Simulation summary

crystal, symmetry, functional, result
AlIn2NSb2, "P3m1, No. 156", HSEsol, conventional cell volume 150.3 Å³; number of atoms in the cell 6
MoB3, "R-3m, No. 166", DFT-LDA, conventional cell volume (hexagonal axes) 212.2 Å³; number of atoms in the cell 24; volume per atom 8.843 Å³
NiHfSiAs, "P4/nmm, No. 129", DFT-LDA, conventional cell volume (8 atoms) 117.3 Å³; volume per atom 14.66 Å³
Zr2TiRe8Al, P3m1, MACE-MPA-0 (machine-learned potential), conventional cell volume 201.8 Å³; number of formula units Z 1
MgSc2O, R-3m, BEEF-vdW, "conventional cell volume (hexagonal axes, Z = 3) 209.6 Å³"
HfLi2Sr2Se5, "C2/m, No. 12", rev-vdW-DF2, conventional cell volume 490.2 Å³; number of atoms in the cell 20
IrLa4Se3, "Cmmm, No. 65", r2SCAN+rVV10, conventional cell volume (16 atoms) 452.2 Å³
ordered ScClI1.5Br0.5, "P1, No. 1", DFT-LDA, conventional cell volume (8 atoms) 251.5 Å³